First-principles data

MgB (space group R-3m)
functional: PET-OMAD-S (machine-learned potential)
absolute entropy at 298.15 K: 29.08 J/(mol K)

Ba4EuPt3O12 (space group C2/m)
functional: r2SCAN meta-GGA
hull distance: 3 meV atom⁻¹
E_coh: 5.10 eV per atom
density of states at the Fermi level: 0.28 per eV per atom
unrenormalised electronic heat capacity coefficient: 13.0 mJ/(mol K²)
crystal density: 8.04 g/cm³
ΔEf with SOC: -2.045 eV per atom

Hf3Ru4In (space group R-3m)
functional: r2SCAN meta-GGA
hull distance: 0.0 meV atom⁻¹
E_coh: 6.55 eV per atom
density of states at the Fermi level: 0.46 per eV per atom
unrenormalised electronic heat capacity coefficient: 8.72 mJ/(mol K²)
crystal density: 13.14 g/cm³
ΔEf with SOC: -0.721 eV per atom

γ'-molybdenum monocarbide (MoC) (space group P6_3/mmc)
functional: PBEsol+DMFT
Sommerfeld parameter γ: 1.518 mJ/(mol K²)
experiment: MoC (phase not stated): Sommerfeld coefficient = 4.4 mJ/(mol K²) (nearly stoichiometric, composition closest to 1:1)

bulk Pd8Al21
functional: r2SCAN meta-GGA
excess volume relative to the pure elements: -0.81 %
enthalpy of formation from the elements: -1568.3 kJ/mol
E_hull (compound itself excluded from the hull): -5.5 kJ/mol
elastic modulus: 153.500 GPa
K: 125.1 GPa
shear modulus G: 59.2 GPa

Ba3BAsS7 (space group Pnma)
functional: r²SCAN+rVV10
molar heat capacity at constant volume at 50 K: 102 J/(mol K)
molar heat capacity at constant volume at 100 K: 176 J/(mol K)
molar heat capacity at constant volume at 200 K: 238 J/(mol K)
molar heat capacity at constant volume at 298 K: 263 J/(mol K)
molar heat capacity at constant volume at 600 K: 288 J/(mol K)
molar heat capacity at constant volume at 1000 K: 295 J/(mol K)

RuNi2Pt2Pd (space group P4/mmm), -2% (001) biaxial strain
functional: PBEsol+DMFT
Sommerfeld parameter γ: 32.610 mJ/(mol K²)

LaRh5SbP2 (space group P4/mmm)
functional: r2SCAN meta-GGA
hull distance: 78 meV atom⁻¹
E_coh: 5.36 eV per atom
density of states at the Fermi level: 0.31 per eV per atom
unrenormalised electronic heat capacity coefficient: 6.57 mJ/(mol K²)
crystal density: 8.42 g/cm³
ΔEf with SOC: -0.860 eV per atom

Sc2FeCu (space group P4/mmm)
functional: r2SCAN meta-GGA
hull distance: 112 meV atom⁻¹
E_coh: 4.25 eV per atom
density of states at the Fermi level: 0.98 per eV per atom
unrenormalised electronic heat capacity coefficient: 9.28 mJ/(mol K²)
crystal density: 5.17 g/cm³

Fe4Rh3 (space group I4/mmm)
functional: r2SCAN meta-GGA
hull distance: 82 meV atom⁻¹
E_coh: 5.14 eV per atom
density of states at the Fermi level: 0.55 per eV per atom
unrenormalised electronic heat capacity coefficient: 9.03 mJ/(mol K²)
crystal density: 9.65 g/cm³

ThCr2Si2-type HoFe2Si2 (space group I4/mmm)
functional: PBEsol+DMFT
Sommerfeld parameter γ: 14.840 mJ/(mol K²)

molybdenum phosphide (MoP) (space group P-6m2)
functional: DFT (PBEsol)
coefficient of linear expansion at room temperature averaged over the three principal axes: 5.207 ppm/K
thermodynamic Grüneisen parameter γth at room temperature: 1.464
constant-pressure heat capacity (Cp) at room temperature: 42.76 J/(mol K)
absolute entropy at 298.15 K: 41.04 J/(mol K)